Computed values

r²SCAN predicts that LaV<sub>2</sub>Si<sub>2</sub>C in P4/mmm, No. 123 (remark: metallic, and in good metals electrons carry most of the heat) has an electronic thermal conductivity by Wiedemann Franz at 300 K of 18 W/(m K), a bulk over shear modulus of 1.32, a longitudinal sound speed of 7.26 km/s, a transverse sound speed of 4.46 km/s, a mean sound speed of 4.92 km/s, a Debye temperature of 586 K and a minimum lattice thermal conductivity of 1.4 W/(m K). r²SCAN predicts that BaZnSn in P6<sub>3</sub>/mmc, No. 194 (remark: metallic, and in good metals electrons carry most of the heat) has an electronic thermal conductivity by Wiedemann Franz at 300 K of 9.7 W/(m K), a bulk over shear modulus of 1.36, a longitudinal sound speed of 3.74 km/s, a transverse sound speed of 2.28 km/s, a mean sound speed of 2.52 km/s, a Debye temperature of 237 K and a minimum lattice thermal conductivity of 0.46 W/(m K). r²SCAN predicts that V<sub>5</sub>Ge in Cmmm, No. 65 (remark: metallic, and in good metals electrons carry most of the heat) has an electronic thermal conductivity by Wiedemann Franz at 300 K of 15 W/(m K), a bulk over shear modulus of 2.31, a longitudinal sound speed of 6.25 km/s, a transverse sound speed of 3.27 km/s, a mean sound speed of 3.66 km/s, a Debye temperature of 459 K and a minimum lattice thermal conductivity of 1.3 W/(m K). r²SCAN predicts that Ta<sub>4</sub>AuC<sub>2</sub>P in P-6m2, No. 187 (remark: metallic, and in good metals electrons carry most of the heat) has an electronic thermal conductivity by Wiedemann Franz at 300 K of 23 W/(m K), a bulk over shear modulus of 1.95, a longitudinal sound speed of 5.32 km/s, a transverse sound speed of 2.93 km/s, a mean sound speed of 3.27 km/s, a Debye temperature of 402 K and a minimum lattice thermal conductivity of 1.1 W/(m K). r²SCAN gives MoRh<sub>5</sub> in P-62m, No. 189 (remark: metallic, and in good metals electrons carry most of the heat) an electronic thermal conductivity by Wiedemann Franz at 300 K of 43 W/(m K), a bulk over shear modulus of 2.28, a longitudinal sound speed of 6.17 km/s, a transverse sound speed of 3.25 km/s, a mean sound speed of 3.63 km/s, a Debye temperature of 449 K and a minimum lattice thermal conductivity of 1.2 W/(m K). r²SCAN gives Ti<sub>4</sub>AuInC<sub>2</sub> in P-6m2, No. 187 (remark: metallic, and in good metals electrons carry most of the heat) an electronic thermal conductivity by Wiedemann Franz at 300 K (PBEsol) of 14 W/(m K), a bulk over shear modulus of 1.85, a longitudinal sound speed of 5.86 km/s, a transverse sound speed of 3.28 km/s, a mean sound speed of 3.65 km/s, a Debye temperature of 447 K and a minimum lattice thermal conductivity of 1.2 W/(m K). r²SCAN gives HfPdPtCu in I-4m2, No. 119 (remark: metallic, and in good metals electrons carry most of the heat) an electronic thermal conductivity by Wiedemann Franz at 300 K (PBEsol) of 76 W/(m K), a bulk over shear modulus of 2.62, a longitudinal sound speed of 4.51 km/s, a transverse sound speed of 2.27 km/s, a mean sound speed of 2.55 km/s, a Debye temperature of 305 K and a minimum lattice thermal conductivity of 0.82 W/(m K). r²SCAN gives Sc2Ga2Te in R-3m (remark: metallic, and in good metals electrons carry most of the heat) an electronic thermal conductivity by Wiedemann Franz at 300 K of 31 W/(m K), a bulk over shear modulus of 1.47, a longitudinal sound speed of 5.10 km/s, a transverse sound speed of 3.04 km/s, a mean sound speed of 3.37 km/s, a Debye temperature of 361 K and a minimum lattice thermal conductivity of 0.81 W/(m K). r²SCAN predicts that Ti<sub>4</sub>CN<sub>3</sub> in Pm-3m, No. 221 (remark: metallic, and in good metals electrons carry most of the heat) has an electronic thermal conductivity by Wiedemann Franz at 300 K of 43 W/(m K), a bulk over shear modulus of 1.38, a longitudinal sound speed of 10.4 km/s, a transverse sound speed of 6.31 km/s, a mean sound speed of 6.97 km/s, a Debye temperature of 976 K and a minimum lattice thermal conductivity of 2.8 W/(m K). r²SCAN gives Sc<sub>4</sub>ZrCu in P4/mmm, No. 123 (remark: metallic, and in good metals electrons carry most of the heat) an electronic thermal conductivity by Wiedemann Franz at 300 K of 7.8 W/(m K), a bulk over shear modulus of 1.89, a longitudinal sound speed of 5.22 km/s, a transverse sound speed of 2.91 km/s, a mean sound speed of 3.24 km/s, a Debye temperature of 343 K and a minimum lattice thermal conductivity of 0.78 W/(m K). r²SCAN gives HfTiMoPd in P4mm (remark: metallic, and in good metals electrons carry most of the heat) an electronic thermal conductivity by Wiedemann Franz at 300 K of 38 W/(m K), a bulk over shear modulus of 3.02, a longitudinal sound speed of 4.78 km/s, a transverse sound speed of 2.29 km/s, a mean sound speed of 2.57 km/s, a Debye temperature of 299 K and a minimum lattice thermal conductivity of 0.79 W/(m K). r²SCAN predicts that HfTi2O in Cmmm (remark: metallic, and in good metals electrons carry most of the heat) has an electronic thermal conductivity by Wiedemann Franz at 300 K of 32 W/(m K), a bulk over shear modulus of 1.50, a longitudinal sound speed of 6.05 km/s, a transverse sound speed of 3.59 km/s, a mean sound speed of 3.98 km/s, a Debye temperature of 486 K and a minimum lattice thermal conductivity of 1.2 W/(m K). r²SCAN gives Zr<sub>4</sub>InAlC<sub>2</sub> in P-6m2, No. 187 (remark: metallic, and in good metals electrons carry most of the heat) an electronic thermal conductivity by Wiedemann Franz at 300 K of 38 W/(m K), a bulk over shear modulus of 1.38, a longitudinal sound speed of 6.42 km/s, a transverse sound speed of 3.90 km/s, a mean sound speed of 4.30 km/s, a Debye temperature of 490 K and a minimum lattice thermal conductivity of 1.2 W/(m K). r²SCAN predicts that NiTa<sub>3</sub>S<sub>6</sub> in P6<sub>3</sub>22, No. 182 (remark: metallic, and in good metals electrons carry most of the heat) has an electronic thermal conductivity by Wiedemann Franz at 300 K (PBEsol) of 6.1 W/(m K), a bulk over shear modulus of 1.39, a longitudinal sound speed of 4.89 km/s, a transverse sound speed of 2.97 km/s, a mean sound speed of 3.28 km/s, a Debye temperature of 377 K and a minimum lattice thermal conductivity of 0.90 W/(m K). r²SCAN predicts that GdRu2Ge2 in I4/mmm (remark: metallic, and in good metals electrons carry most of the heat) has an electronic thermal conductivity by Wiedemann Franz at 300 K (PBEsol) of 33 W/(m K), a bulk over shear modulus of 2.13, a longitudinal sound speed of 4.97 km/s, a transverse sound speed of 2.67 km/s, a mean sound speed of 2.98 km/s, a Debye temperature of 340 K and a minimum lattice thermal conductivity of 0.84 W/(m K). r²SCAN predicts that LuPtSn in P-62m, No. 189 (remark: metallic, and in good metals electrons carry most of the heat) has an electronic thermal conductivity by Wiedemann Franz at 300 K of 24 W/(m K), a bulk over shear modulus of 2.05, a longitudinal sound speed of 4.00 km/s, a transverse sound speed of 2.18 km/s, a mean sound speed of 2.43 km/s, a Debye temperature of 263 K and a minimum lattice thermal conductivity of 0.61 W/(m K). r²SCAN predicts that Mn<sub>3</sub>Pt in P-4m2, No. 115 (temp. 300 K) (remark: metallic, and in good metals electrons carry most of the heat; the lattice part leaves out scattering by electrons, so may be too high) has an electronic thermal conductivity by Wiedemann Franz at 300 K (PBEsol) of 8.2 W/(m K), a lattice thermal conductivity (a) of 6.9 W/(m K), a lattice thermal conductivity (b) of 6.9 W/(m K) and a lattice thermal conductivity (c) of 6.5 W/(m K).